First-principles data

Pm-3m TiIr3(100) on I4/m Ba2CaWO6(110); r2SCAN+rVV10; shortest nearest-neighbour distance across the interface: 2.00 Å; interface dipole potential: 2.39 eV
BN (boron nitride) (F4̄3m), V_N; r2SCAN with HSE06 band edges (remark: further charges may be stable); spectral width of the emission at T = 300 K (h⁺ capture, initial q = -3): 0.58 eV